Simulation summary

double perovskite IrYBa2O6 by DFT (PBEsol) -> Drude plasma energy ħω_p in the minority-spin channel 1.9 eV, minority-spin density of states at the Fermi level 0.31 per eV per atom, electron-phonon coupling strength in the minority spin channel 0.26, λtr (minority spin) 0.28